Within r2SCAN+rVV10, Rb2YGaBr6 (No. 14) is found to have a calculated least direct gap of 3.48 eV.

Within HSE, CaZnSnF6 (No. 149) is found to have a calculated least direct gap of 5.14 eV, a calculated band gap with spin-orbit coupling of 4.84 eV and a calculated least direct gap with spin-orbit coupling of 5.11 eV.

matteuccite (NaHSO4·H2O) was studied in r²SCAN, where its calculated least direct gap equals 6.25 eV.

Within HSE, C15H21NO3 (No. 4) is found to have a calculated least direct gap of 4.24 eV and a calculated band gap with spin-orbit coupling of 4.24 eV.

Mn2O(PO4) (Pnnm) was studied in r2SCAN+U, where its calculated least direct gap equals 0.85 eV.

Cr2ReO5 (No. 15) was studied in r2SCANh, where its calculated least direct gap equals 2.38 eV and its density equals 7.37 g/cm³.

RbCrSe2 (No. 160) was studied in HSE, where its calculated least direct gap equals 2.17 eV.

Nd3Au3Sb4 (No. 220) was studied in r2SCAN+rVV10 (remark: 4f levels left out), where its calculated least direct gap equals 0.86 eV, its calculated band gap with spin-orbit coupling equals 0.57 eV and its calculated least direct gap with spin-orbit coupling equals 0.74 eV.

Within HSE, boron subphosphide (No. 166) is found to have a calculated least direct gap of 3.48 eV.

Cr3O5(OH) (No. 8) was studied in HSE, where its calculated least direct gap equals 0.40 eV.

Sr2H3B5O11 (No. 5) was studied in r²SCAN, where its calculated least direct gap equals 6.29 eV.

Within HSE, CaPuBr6 (No. 148) is found to have a calculated least direct gap of 2.06 eV.

Experimentally, BaSnO3 (Pm-3m) has a smallest direct gap of 3.5 eV (single crystal, onset of direct absorption, approximate, ellipsometry). Experimentally, BaSnO3 (cubic, Pm-3m) has a density of 7.24 g/cm³ (298 K). BaSnO3 (R-3) was studied in HSE, where its calculated least direct gap equals 4.88 eV, its density equals 6.27 g/cm³ and its energy above competing phases equals 88 meV/atom.

Cu2P8Se3I2 (Pbcm) was studied in r2SCAN+rVV10, where its calculated least direct gap equals 1.50 eV and its calculated band gap with spin-orbit coupling equals 1.37 eV.

Within HSE, CaCuScTe3 (No. 11) is found to have a calculated least direct gap of 0.89 eV, a calculated band gap with spin-orbit coupling of 0.68 eV and a calculated least direct gap with spin-orbit coupling of 0.71 eV.

Within HSE, GdTaON2 (Pna21) is found to have a calculated least direct gap of 2.44 eV.

Within r²SCAN, Rb2Cr4O13 (No. 14) is found to have a calculated least direct gap of 2.12 eV.

Within HSE, Ba8Fe8O21 (P1) is found to have a calculated least direct gap of 1.59 eV.

HgZnTe2 (No. 115) was studied in r2SCAN+rVV10, where its calculated least direct gap equals 0.51 eV and its calculated band gap with spin-orbit coupling equals 0.26 eV.

Within HSE, AlGeO3 (No. 162) is found to have a calculated least direct gap of 4.99 eV.

Within HSE, HgGeWO6 (P312) is found to have a calculated least direct gap of 3.59 eV, a calculated band gap with spin-orbit coupling of 3.00 eV and a calculated least direct gap with spin-orbit coupling of 3.51 eV.

Within r2SCAN+U, Cs2NiO2 (No. 139) is found to have a calculated least direct gap of 2.82 eV and a calculated band gap with spin-orbit coupling of 2.75 eV.

monoclinic thallium gallium selenide was studied in B3LYP (remark: it relaxed far from the starting structure), where its calculated least direct gap equals 2.56 eV.

RbU2O5F (P4/mmm) was studied in r2SCAN+U, where its calculated least direct gap equals 2.39 eV and its calculated band gap with spin-orbit coupling equals 1.96 eV.

Within HSE, PdTiTe2 (P21/c) is found to have a calculated least direct gap of 0.28 eV, a calculated band gap with spin-orbit coupling of 0.21 eV and a calculated least direct gap with spin-orbit coupling of 0.21 eV.

MnSeO4 (Cmcm) was studied in r2SCAN+U+rVV10, where its calculated least direct gap equals 2.70 eV.

Within HSE, palladium difluoride (No. 14) is found to have a calculated least direct gap of 2.73 eV and a calculated band gap with spin-orbit coupling of 2.59 eV.

Rb2BaAs2O6 (C2/m) was studied in HSE, where its calculated least direct gap equals 5.24 eV and its calculated band gap with spin-orbit coupling equals 5.24 eV.

K3SbTe3 (No. 198) was studied in HSE, where its calculated least direct gap equals 2.40 eV, its calculated band gap with spin-orbit coupling equals 2.18 eV and its calculated least direct gap with spin-orbit coupling equals 2.18 eV.

Within GW (G0W0@r2SCAN), MnCrF5 (No. 15) is found to have a calculated least direct gap of 4.53 eV, a calculated band gap with spin-orbit coupling of 4.49 eV, a distance between the two spins' valence tops of 3.78 eV, a distance between the two spins' conduction bottoms of 1.58 eV, a quasiparticle weight at valence top of 0.71 and a quasiparticle weight at conduction bottom of 0.71.

LiGeSbO5 (C2/c) was studied in HSE, where its calculated least direct gap equals 4.39 eV, its calculated band gap with spin-orbit coupling equals 4.39 eV and its calculated least direct gap with spin-orbit coupling equals 4.39 eV.

Within HSE, CuCdVO4 (No. 63) is found to have a calculated least direct gap of 2.43 eV and a calculated band gap with spin-orbit coupling of 2.33 eV.